With r2SCAN, we obtain for Zr3Ni2AuZn3 [P-62m, hexagonal] a Ni NQCC (absolute value) of 27.0 MHz, a highest Ni NQR frequency of 13.5 MHz, an electric field gradient (EFG) Vzz at zinc nuclei of -2.74 ×10²¹ V/m², a zinc electric field gradient (EFG) asymmetry parameter of 0.84, a Zn NQCC (absolute value) of 8.09 MHz and a highest Zn NQR frequency of 2.20 MHz.
With r2SCAN with HSE06 band edges, we obtain for Ti vacancy in Hf3TiO8 [P-1] (remark: further charges may be stable) a number of unpaired electrons (q = +1) of 1, a number of unpaired electrons (q = 0) of 0.00, a number of unpaired electrons (q = -3) of 1 and a number of unpaired electrons (q = -4) of 0.00.
Calculations on sodium fluorotitanate (Na2TiF6) [P321, trigonal] with r2SCAN yield a mean Bader charge on sodium atoms of 0.92 e, a mean Bader charge on titanium atoms of 2.55 e and a mean Bader charge on fluorine atoms of -0.73 e.
With r2SCAN+rVV10, we obtain for HgGeSb2 [Cmmm, orthorhombic] a total magnetic moment per atom of 0.00 Bohr magnetons per atom.